tetragonal Ti2Mn2CdGe7 (I-4m2, #119) | DFT-PBE | unit cell volume (Z = 2) 397.9 Å³